Simulation summary

With r2SCAN, we obtain for HfCoNiCu in Pmmm, orthorhombic an average volume of hafnium atoms by Bader partitioning of 12.2 Å^3, an average volume of cobalt atoms by Bader partitioning of 13.2 Å^3, an average volume of nickel atoms by Bader partitioning of 13.2 Å^3 and an average volume of copper atoms by Bader partitioning of 12.7 Å^3.

Calculations on TiSi/a-Al$_{2}$O$_{3}$ with r2SCAN with HSE06 band edges (remark: a learned potential made the glass; doubtful) yield a hole injection barrier of 4.51 eV.